DFT results

compound & symmetry & functional & formation energy [eV/atom] \\
\hline
Ti5VN3 & Cmmm, no. 65 & r²SCAN & -1.4 \\
Li2IBr & I-42d & vdW-DF-cx & -1.7 \\
Ca2Sb2O7 & Fd-3m, no. 227 & HSE & -2.1 \\
C5H10N2O7P2 & P-1 & r2SCAN+rVV10 & -0.8 \\